Simulation summary

Q: What does HSE06 give for Be2C4HfW2 (space group P-3m1)?
A: The cell volume (9 atoms) is 86.22 Å³ and the volume per atom is 9.580 Å³.

Task: estimate the r2SCAN result for Ag7Sb (space group P-6m2).
Answer: cell volume (Z = 1) 146.4 Å³

Q: What does PET-MAD-S 1.6 (machine-learned potential) give for GaInSeTe (space group P3m1)?
A: The cell volume (4 atoms) is 127.0 Å³ and the volume per atom is 31.75 Å³.

Task: estimate the r2SCAN result for Sr5Ca3Nb8Si4O28 (space group P1).
Answer: cell volume 635.5 Å³, number of formula units Z 1 and volume per atom 13.24 Å³

Q: What does PBE give for Bi4Ge3O12 (space group I-43d)?
A: The cell volume (76 atoms) is 1227 Å³ and the volume per atom is 16.15 Å³.

Q: What does PBE+D3(BJ) give for Ga2SeTe (space group Cm)?
A: The cell volume is 654.2 Å³ and the number of atoms in the cell is 24.

Q: What does PBEsol give for Sc2SnZr (space group P4/mmm)?
A: The cell volume is 86.37 Å³ and the number of atoms in the cell is 4.

Q: What does r2SCAN+rVV10 give for Li2Si4O9 (space group Pbcn)?
A: The cell volume is 719.4 Å³, the number of formula units Z is 4 and the volume per atom is 11.99 Å³.

Q: What does r2SCAN give for Mn2Ni9Sc (space group P4/mmm)?
A: The cell volume is 139.1 Å³, the number of atoms in the cell is 12 and the volume per atom is 11.59 Å³.

Task: estimate the LDA result for BiSn (space group Fm-3m).
Answer: cell volume 237.8 Å³ and number of atoms in the cell 8

Q: What does r2SCAN+D3(BJ) give for S4SnW (space group P-6m2)?
A: The cell volume (Z = 1) is 120.5 Å³ and the volume per atom is 20.09 Å³.

Task: estimate the r2SCAN+rVV10 result for Ba6Sb3IBr2 (space group C2/m).
Answer: cell volume (24 atoms) 1029 Å³